Task: estimate the r²SCAN+rVV10 result for trigonal TiMoTe3F (P3m1, no. 156).
Answer: valence band edge splitting ΔE_v between spin channels 0.11 eV and energy of the other spin channel's band edge above the conduction band minimum 0.13 eV

Task: estimate the r²SCAN result for tetragonal V4Mo3Pt (P4/mmm, no. 123).
Answer: principal component of the electric field gradient at the vanadium site 0.90 ×10²¹ V/m², η_Q(V) 0.94, absolute value of eQV_zz/h at the vanadium nucleus 1.13 MHz and position of the highest-frequency peak in the vanadium NQR spectrum 0.219 MHz

Q: What does r²SCAN+U give for orthorhombic HgZnNi2F8 (Cmmm, no. 65)?
A: The net spin moment is 0.00 μB per atom.

Task: estimate the r²SCAN result for Sn-119 Mossbauer data on monoclinic Nb2Ir2SnGe (Pm, no. 6).
Answer: mean isomer shift δ with respect to CaSnO3 or SnO2 1.38 mm/s

Task: estimate the r²SCAN result for orthorhombic BaGe2 (300 K).
Answer: κ_lat (a axis) 0.92 W m⁻¹ K⁻¹, phonon thermal conductivity along b 1.2 W m⁻¹ K⁻¹ and phonon thermal conductivity parallel to c 1.1 W m⁻¹ K⁻¹

Task: estimate the r²SCAN result for orthorhombic WCo6Al5 (Cmmm, no. 65) (spin-polarized, FM).
Answer: density of states within about 0.4 eV of the Fermi energy 0.379 states/eV per atom, degree of spin polarisation around E_F 47.23 % and maximum site-projected spin moment 0.773 μ_B

Task: estimate the r²SCAN result for orthorhombic IrCu5Al6 (Immm, no. 71).
Answer: ħω_p 5.60 eV, v_F,rms 9.32 ×10⁵ m/s, λ × ρ_0 15.3 ×10⁻¹⁶ Ω m², lowest Drude plasma frequency 4.97 eV, highest plasma frequency ω_p in any direction 5.94 eV and ρ × λ (best axis) 13.8 ×10⁻¹⁶ Ω m²

Q: What does r²SCAN give for orthorhombic NbCo (Cmcm, no. 63)?
A: The net spin moment is 0.00 μB per atom.

Task: estimate the r²SCAN+U result for triclinic MnV(PO4)2 (P1, no. 1).
Answer: net spin moment 0.00 μB per atom

Q: What does r²SCAN give for rhombohedral BaEu2V2O8 (R-3m, no. 166)?
A: The effective mass of electrons in the (001) plane is 2.8 m₀ and the effective mass of electrons along the crystallographic c axis is 2.1 m₀.

Q: What does r²SCAN+rVV10 give for MoSeS (P-3m1)?
A: The formation enthalpy is -0.86 eV per atom.

Task: estimate the GGA-PBEsol result for tetragonal HgSn2Se3 (I4/mmm, no. 139).
Answer: lowest optical-branch frequency at the BZ center (negative for an imaginary mode) 27.75 cm^-1, reflectance at 589 nm 59.12 %, real part of the complex refractive index at 589 nm 3.670, extinction coefficient at 589 nm 3.755, real part of the complex refractive index at 193 nm 1.151 and extinction coefficient at 193 nm 1.642